DFT results

Calculations on BaSrF₄ (P4/mmm, No. 123) with r2SCAN yield a constant-volume heat capacity (Cv, 50 K) of 31.2 J/(mol K), a constant-volume heat capacity (Cv, 100 K) of 81.6 J/(mol K), a constant-volume heat capacity (Cv, 200 K) of 124.8 J/(mol K), a constant-volume heat capacity (Cv, 298 K) of 137.4 J/(mol K), a constant-volume heat capacity (Cv, 600 K) of 146.4 J/(mol K) and a constant-volume heat capacity (Cv, 1000 K) of 148.8 J/(mol K). With r2SCAN, we obtain for LaCu₂SbAs (P4/nmm, No. 129) an energy above the hull (EAH) of 60 meV per atom, a cohesive energy Ec of 4.11 eV atom⁻¹, a DOS at the Fermi level of 0.20 per eV per atom, a Sommerfeld parameter γ from the bare DOS at EF of 2.35 mJ/(mol K²), a mass density of 7.58 g/cc and a DFT+SOC formation energy of -0.686 eV atom⁻¹. With r2SCAN, we obtain for Mg₄Pt₂InSi (P6̄m2, No. 187) an energy above the hull (EAH) of 49 meV per atom, a cohesive energy Ec of 3.76 eV atom⁻¹, a DOS at the Fermi level of 0.16 per eV per atom, a Sommerfeld parameter γ from the bare DOS at EF of 2.96 mJ/(mol K²), a mass density of 7.15 g/cc and a DFT+SOC formation energy of -0.588 eV atom⁻¹. Calculations on perovskite NaSbO₃ (Pnma, No. 62) with r2SCAN yield a constant-volume heat capacity (Cv, 50 K) of 10.0 J/(mol K), a constant-volume heat capacity (Cv, 100 K) of 39.0 J/(mol K), a constant-volume heat capacity (Cv, 200 K) of 77.0 J/(mol K), a constant-volume heat capacity (Cv, 298 K) of 96.0 J/(mol K), a constant-volume heat capacity (Cv, 600 K) of 115.5 J/(mol K) and a constant-volume heat capacity (Cv, 1000 K) of 121.0 J/(mol K). Calculations on Y₃ScMg (C2/m, No. 12) with r2SCAN yield an energy above the hull (EAH) of 60 meV per atom, a cohesive energy Ec of 3.60 eV atom⁻¹, a DOS at the Fermi level of 0.72 per eV per atom, a Sommerfeld parameter γ from the bare DOS at EF of 8.45 mJ/(mol K²) and a mass density of 3.74 g/cc. With PET-OMAD-S (machine-learned potential), we obtain for V₆RhSi (Pm3̄, No. 200) a lowest zone-center optical phonon frequency (negative if imaginary) of 169.3 cm^-1, an average linear thermal expansion coefficient at 300 K of 7.302 ppm/K, a heat-capacity-weighted average of the mode Grüneisen parameters at 300 K of 1.512, a constant-pressure heat capacity at 300 K of 182.08 J/(mol K) and a S(298.15 K) of 202.24 J/(mol K). With r2SCAN, we obtain for PuMgRuRh (F4̄3m, No. 216) an energy above the hull (EAH) of 49 meV per atom, a cohesive energy Ec of 4.54 eV atom⁻¹, a DOS at the Fermi level of 1.29 per eV per atom, a Sommerfeld parameter γ from the bare DOS at EF of 12.16 mJ/(mol K²), a mass density of 11.39 g/cc and a DFT+SOC formation energy of -0.413 eV atom⁻¹. Calculations on Y₅Ir₂Ag₂ (Cmce, No. 64) with r2SCAN yield an energy above the hull (EAH) of 49 meV per atom, a cohesive energy Ec of 5.09 eV atom⁻¹, a DOS at the Fermi level of 0.84 per eV per atom, a Sommerfeld parameter γ from the bare DOS at EF of 17.82 mJ/(mol K²), a mass density of 7.93 g/cc and a DFT+SOC formation energy of -0.569 eV atom⁻¹. With r2SCAN, we obtain for Y₃MgNi₈ (R3m, No. 160) an energy above the hull (EAH) of 3 meV per atom, a cohesive energy Ec of 4.63 eV atom⁻¹, a DOS at the Fermi level of 0.58 per eV per atom, a Sommerfeld parameter γ from the bare DOS at EF of 16.6 mJ/(mol K²) and a mass density of 7.25 g/cc. With r2SCAN, we obtain for V₂WAl (P4/mmm, No. 123) a cohesive energy Ec of 5.42 eV atom⁻¹, a DOS at the Fermi level of 0.72 per eV per atom, a Sommerfeld parameter γ from the bare DOS at EF of 6.84 mJ/(mol K²), a mass density of 9.02 g/cc and a DFT+SOC formation energy of -0.181 eV atom⁻¹. Calculations on CaRh₃B₂ (P6/mmm, No. 191) with r2SCAN yield a vibrational entropy at 50 K of 8.4 J/(mol K), a vibrational entropy at 100 K of 39.0 J/(mol K), a vibrational entropy at 200 K of 99.0 J/(mol K), a vibrational entropy at 298 K of 145.8 J/(mol K), a vibrational entropy at 600 K of 241.2 J/(mol K) and a vibrational entropy at 1000 K of 315.0 J/(mol K). With r²SCAN+rVV10, we obtain for amorphous SbTe (atomic ratio Sb:Te = 41:59) (remark: a learned potential made the glass) a S_vib at T = 300 K of 6.12 k_B per atom and a zero point energy EZP of 16.6 meV per atom. With r²SCAN+rVV10, we obtain for amorphous SiSbTeSe (atomic ratio Si:Sb:Te:Se = 39:19:11:31) (remark: a learned potential made the glass) a S_vib at T = 300 K of 4.23 k_B per atom and a zero point energy EZP of 37.2 meV per atom. With r2SCAN, we obtain for LuCu₂O₄ (I4₁/a, No. 88) a vibrational entropy at 50 K of 7.7 J/(mol K), a vibrational entropy at 100 K of 32.2 J/(mol K), a vibrational entropy at 200 K of 86.8 J/(mol K), a vibrational entropy at 298 K of 135.8 J/(mol K), a vibrational entropy at 600 K of 240.8 J/(mol K) and a vibrational entropy at 1000 K of 326.2 J/(mol K). Calculations on CoPd₂Ag (R3̄m, No. 166) with r2SCAN yield an energy above the hull (EAH) of 78 meV per atom, a cohesive energy Ec of 3.92 eV atom⁻¹, a DOS at the Fermi level of 0.79 per eV per atom, a Sommerfeld parameter γ from the bare DOS at EF of 7.40 mJ/(mol K²) and a mass density of 10.75 g/cc. With r2SCAN, we obtain for Ba2B12H12 (Fm-3) an energy above the hull (EAH) of 120 meV per atom, a cohesive energy Ec of 4.41 eV atom⁻¹, a DOS at the Fermi level of 0.40 per eV per atom, a Sommerfeld parameter γ from the bare DOS at EF of 24.7 mJ/(mol K²) and a mass density of 2.42 g/cc.